First-principles data

| Compound | Symmetry | Theory | NN Ce–Cl separation [Å] | NN Nd–Cl separation [Å] | NN Nd–Ge separation [Å] |
|---|---|---|---|---|---|
| CeNdGeCl2 | P3m1 | r²SCAN+rVV10 | 2.91 | 2.91 | 2.99 |